DFT results

Task: estimate the vdW-DF-C09 result for VMoC (P3m1).
Answer: volume of the conventional unit cell 34.53 Å³ and number of formula units Z 1

Task: estimate the r2SCAN meta-GGA result for Sr2As2O3Se2 (C2/c).
Answer: unit cell volume (Z = 4) 831.2 Å³ and volume per atom 23.09 Å³

Q: What does DFT-LDA give for AlPdSr2 (R3m)?
A: The unit-cell volume (hexagonal axes) is 374.0 Å³, the number of formula units Z is 3 and the volume per atom is 31.17 Å³.

Task: estimate the BEEF-vdW result for L12 PdCu3 (Pm-3m).
Answer: unit cell volume (4 atoms) 53.08 Å³

Q: What does r2SCAN+rVV10 give for VPdRbS4 (I4/mcm)?
A: The unit cell volume (28 atoms) is 778.1 Å³.

Task: estimate the SevenNet-l3i5 (machine-learned potential) result for Mg2PbS3O12 (P63/m).
Answer: conventional cell volume 492.0 Å³, number of formula units Z 2 and volume per atom 13.67 Å³

Task: estimate the r2SCAN meta-GGA result for URb2O4 (I4/mmm).
Answer: unit cell volume 265.4 Å³, number of atoms in the cell 14 and volume per atom 18.96 Å³

Task: estimate the r2SCAN+D3(BJ)-ATM+SOC result for Ga2S3 (R-3).
Answer: cell volume V (hexagonal axes, 30 atoms) 554.5 Å³

Q: What does LAK give for Ge (P43212)?
A: The cell volume V (12 atoms) is 270.7 Å³ and the volume per atom is 22.55 Å³.

Task: estimate the PET-OMat-S (machine-learned potential) result for Cr8B3C (C2).
Answer: volume of the conventional unit cell (Z = 2) 222.7 Å³ and volume per atom 9.279 Å³

Q: What does PET-MAD-S 1.6 (machine-learned potential) give for PbCaF4 (P4/mmm)?
A: The cell volume V (Z = 1) is 92.54 Å³.

Task: estimate the r2SCAN meta-GGA result for alpha-quartz BeF2 (P3121).
Answer: unit cell volume 100.5 Å³ and number of atoms in the cell 9

Task: estimate the r2SCAN meta-GGA result for Ba2O3 (C2/m).
Answer: unit-cell volume (Z = 32) 2965 Å³ and volume per atom 18.53 Å³

Task: estimate the HSE06+D3 result for HgCu2GeTe2Se2 (C2).
Answer: conventional cell volume (Z = 2) 395.8 Å³

Q: What does DFT (PBE) give for Cs2Te (Pnma)?
A: The cell volume V is 657.4 Å³ and the number of formula units Z is 4.

Task: estimate the DFT (PBEsol) result for weberite-type TaLa3O7.
Answer: volume of the conventional unit cell (44 atoms) 645.6 Å³ and volume per atom 14.67 Å³

Task: estimate the r2SCAN meta-GGA result for NbK5O5 (C2/c).
Answer: volume of the conventional unit cell (44 atoms) 814.9 Å³

Task: estimate the MACE-MPA-0 (machine-learned potential) result for RhCs4O4 (C2/m).
Answer: unit-cell volume (Z = 2) 466.4 Å³

Task: estimate the DFT (PBEsol) result for PdRb2SSe (Cmc21).
Answer: unit cell volume 560.2 Å³ and number of formula units Z 4

Task: estimate the r2SCAN+rVV10 result for Zn5Rb2As4 (Cmcm).
Answer: volume of the unit cell 954.4 Å³ and number of formula units Z 4

Q: What does r2SCAN meta-GGA give for YIrB2O6 (R-3)?
A: The cell volume (hexagonal axes) is 316.2 Å³ and the number of formula units Z is 3.

Q: What does PET-OMat-S (machine-learned potential) give for Al7GaN8 (Pm)?
A: The cell volume is 172.3 Å³ and the number of formula units Z is 1.

Q: What does rev-vdW-DF2 give for GaHgSSe (R3m)?
A: The cell volume (hexagonal axes, Z = 6) is 576.8 Å³.

Task: estimate the r2SCAN+D3(BJ) result for NbTa2C3 (P-3m1).
Answer: volume of the unit cell 66.29 Å³, number of atoms in the cell 6 and volume per atom 11.05 Å³